Calculated properties

Calculations on orthorhombic Eu3Bi4S9 (Pnma, no. 62) with r2SCAN+rVV10 yield a number of electrons in occupied 5d states per Eu atom of 1.3, a number of electrons in occupied 4f states per Eu atom of 6.8, a DOS-weighted average of E − EF over occupied Eu 4f states of -0.14 eV, a number of electrons in occupied 6s states per Bi atom of 1.9, a DOS-weighted average of E − EF over occupied Bi 6s states of -11.61 eV and a number of electrons in occupied 6p states per Bi atom of 2.3.
Calculations on monoclinic C6H10N4 (P21/c, no. 14) with r2SCAN+rVV10 yield a number of electrons in occupied 2p states per C atom of 2.7, a normalized first moment of the occupied C 2p projected density of states about the VBM of -5.93 eV, a number of electrons in occupied 1s states per H atom of 0.7, a normalized first moment of the occupied H 1s projected density of states about the VBM of -6.43 eV, a number of electrons in occupied 2p states per N atom of 3.8 and a normalized first moment of the occupied N 2p projected density of states about the VBM of -4.50 eV.
Calculations on orthorhombic RbAgCu2Cl4 (I222, no. 23) with r2SCAN+rVV10 yield a number of electrons in occupied 3p states per Cl atom of 5.6 and a normalized first moment of the occupied Cl 3p projected density of states about the VBM of -4.03 eV.
Calculations on AgS2O6F2 (P21/c) with r2SCAN yield a number of electrons in occupied 4d states per Ag atom of 9.4, a normalized first moment of the occupied Ag 4d projected density of states about the VBM of -2.47 eV, a number of electrons in occupied 3p states per S atom of 1.3, a normalized first moment of the occupied S 3p projected density of states about the VBM of -6.76 eV, a number of electrons in occupied 2p states per O atom of 4.8 and a normalized first moment of the occupied O 2p projected density of states about the VBM of -3.48 eV.